{"formula": "amorphous Si–Mg–B–O–N (25.8 at.% Si, 9.7 at.% Mg, 6.8 at.% B, 30.6 at.% O and 27.2 at.% N)", "xc": "r2SCAN+rVV10", "remark": "a learned potential made the glass", "ε_∞": 3.11, "ε(0)": 7.64}
{"formula": "amorphous Si88Al12 oxide", "xc": "r2SCAN+rVV10", "remark": "a learned potential made the glass; the cells have voids", "ε_∞": 2.19, "ε(0)": 4.00}
{"formula": "amorphous Si52B48 oxide", "xc": "r2SCAN+rVV10", "remark": "a learned potential made the glass; the cells have voids", "ε_∞": 2.11, "ε(0)": 3.48}
{"formula": "amorphous Si31.6Li3.5O64.9", "xc": "r2SCAN+rVV10", "remark": "a learned potential made the glass", "ε_∞": 2.20, "ε(0)": 4.56}
{"formula": "amorphous Sn16.2In8.5Ge7.7Al2.8O64.8", "xc": "r2SCAN+rVV10", "remark": "a learned potential made the glass", "ε_∞": 3.94, "ε(0)": 13.0}
{"formula": "amorphous Hf12.8Ta7.4Te11.9O67.9", "xc": "r2SCAN+rVV10", "remark": "a learned potential made the glass", "ε_∞": 4.28, "ε(0)": 18.1}
{"formula": "amorphous Nb18.5Ti11.8O69.7", "xc": "r2SCAN+rVV10", "remark": "a learned potential made the glass", "ε_∞": 5.02, "ε(0)": 26.7}
{"formula": "amorphous Hf17Ta8Si7O68", "xc": "r2SCAN+rVV10", "remark": "a learned potential made the glass", "ε_∞": 3.77, "ε(0)": 14.1}